r2SCAN predicts that HfZr in P4/mmm, #123 has a ρ_calc of 9.81 g cm⁻³, a cohesive energy E_c of 5.97 eV atom⁻¹ and a N(E_F) of 1.418 per eV per atom.

r2SCAN gives BaTb2MgO5 in I4/mcm, #140 a ρ_calc of 7.53 g cm⁻³ and a decomposition energy ΔE_d (compound minus competing phases) of 66 meV atom⁻¹.